Compound	Symmetry	Case	Theory	Remark	Result
FrLaS$_{2}$	#166	-	r2SCAN+rVV10	-	calculated VBM–CBM gap 2.72 eV
Nb2ZnAl3	P63/mmc	-	r²SCAN	-	average Bader volume per Nb atom 17.7 Å3; average Bader volume per Zn atom 18.8 Å3; average Bader volume per Al atom 11.6 Å3
4H-ZnS	P63mc	Li on Zn's site, site 2b at 1/3 2/3 0.25, in the growth that favours it most	r2SCAN with HSE06 band edges	further charges may be stable	defect formation energy with E$_{F}$ halfway between the VBM and CBM -0.17 eV
Ag$_{2}$AlF$_{5}$	#71	-	r²SCAN	-	E_above_hull 0.0 meV atom⁻¹; E$_{coh}$ per atom 4.26 eV per atom; volumetric mass density 5.43 g cm⁻³
TaSbO$_{5}$	#26	-	PET-OMat-S (machine-learned potential)	doubtful	modulus of rigidity (Hill average) 71.30 GPa; E$_{VRH}$ 189.1 GPa; Hill-averaged Poisson ratio 0.326; longitudinal sound speed in the polycrystalline material 6.555 km/s; shear sound speed (polycrystalline) 3.333 km/s; Θ$_{D}$ (elastic) 459.8 K
MgRuB	Cmcm	-	r²SCAN	-	EFG V$_{zz}$ (Mg) -1.45 ×10²¹ V/m²; Mg quadrupolar asymmetry parameter η$_{Q}$ 0.70; absolute value of the nuclear quadrupole coupling constant of magnesium 6.99 MHz; max. NQR freq. (Mg) 1.94 MHz; EFG V$_{zz}$ (Ru) -4.67 ×10²¹ V/m²; Ru quadrupolar asymmetry parameter η$_{Q}$ 0.06
Cu2Au4Al	I4/mmm	-	r²SCAN	-	DOS at the Fermi level (SOC included) 0.30 per eV per atom
Ba2YMoO6	P-1	neutral O vacancy, site 2i at 0.24 0.72 1.0, O-rich	r2SCAN+U	-	ΔM$_{tot}$ 2 Bohr magnetons
SrRhAl$_{4}$Si$_{2}$	#123	-	r2SCAN, with independent particles	-	k (film, λ = 365 nm) 3.05; n$_{film}$(365 nm) 2.83
Sr$_{4}$InAl$_{3}$	#25	-	r²SCAN	-	average volume per atom 34.5 Å3/atom
Y$_{8}$Bi$_{3}$SbTe$_{4}$	#166	-	r2SCAN+rVV10	-	absolute value of the nuclear quadrupole coupling constant of antimony 21.4 MHz; max. NQR freq. (Sb) 6.43 MHz
Mn$_{6}$GeSi	#123	-	r²SCAN	-	μ$_{0M}$ 0.26 T; spin polarization at the Fermi level -70 %
RbNaCoBr4	P21/m	-	r2SCAN+U+rVV10	-	minimum Co–Br interatomic distance 2.39 Å; minimum Na–Br interatomic distance 2.90 Å; minimum Rb–Br interatomic distance 3.30 Å
LaWN$_{3}$	#15	-	r²SCAN	-	average Bader volume per La atom 19.5 Å3; average Bader volume per W atom 12.7 Å3; average Bader volume per N atom 16.9 Å3
SrMg$_{2}$N$_{2}$	#164	native Mg interstitial (Mg$_{\mathrm{i}}$), in the growth that favours it most	r2SCAN with HSE06 band edges	further charges may be stable	formation energy in the +2 charge state with the Fermi level at the valence band maximum -0.76 eV; formation energy in the +1 charge state with the Fermi level at the valence band maximum 2.10 eV; formation energy in the 0 charge state with the Fermi level at the valence band maximum 5.00 eV
Ta$_{4}$AuC$_{2}$P	#187	-	HSE06	-	heat of formation -0.72 eV per atom